crystal	symmetry	system	functional	remark	result
cubic ZnCu7	Fm-3m	-	GFN1-xTB (tight binding)	-	mean atomic volume 14 Å^3/atom
tetragonal lead iron tantalate (Pb2FeTaO6)	I4/m	(100)-oriented surface, thickness t = 11.2 Å	HSE	not the ground state	CBM depth below vacuum 3.6 eV
orthorhombic NaTaWSi4As2P6	Pmma	-	r²SCAN	-	mass density 4.62 g/cm3; decomposition energy ΔE_d (compound minus competing phases) 25 meV atom⁻¹; cohesive energy 4.49 eV atom⁻¹
Y3Ga5O12	Ia-3d	Ga vacancy, site 24d at 0.38 0 0.25	r2SCAN with HSE06 band edges	-	zero-phonon transition energy for electron capture by the q = -2 defect 2.65 eV; Franck-Condon shift d_FC for capture of an electron by a center of charge -2 1.21 eV; average vibrational quantum for electron capture by a centre of charge -2 50 meV; Huang–Rhys factor (lower bound) for electron capture in the -2 charge state 24.2; classical CC-diagram barrier to nonradiative electron trapping by a defect of charge -2 0.43 eV; photoluminescence peak energy for radiative recombination of a conduction-band electron with the defect in charge state -2 1.44 eV
cubic MnNbF6	Fm-3m	-	r2SCAN+U and HSE06	has imaginary modes	ε_∞ 2.10; refractive index 1.45; n_max − n_min 0.000; electronic zero-frequency reflectivity R(0) 0.034; α_el 8.80 Å³ per formula unit; highest longitudinal-optic (LO) polar mode frequency 656 cm-1
tetragonal terbium oxytelluride (Tb2O2Te)	I4/mmm	conduction electrons	HSE	-	maximum PF/τ at 300 K 11 ×10¹⁰ W/(m K² s); maximum PF/τ at 600 K 22 ×10¹⁰ W/(m K² s); maximum PF/τ at 900 K 33 ×10¹⁰ W/(m K² s)
orthorhombic ZrCoSi	Pnma	-1.2% equibiaxial strain in (010)	GGA-PBEsol	-	mean atomic volume 14 Å^3/atom
rhombohedral Ga5N4Sb	R3m	(0001) plane strained biaxially by +1%, remaining dimensions unchanged	MS-B86bl	-	computed energy gap 0.0 eV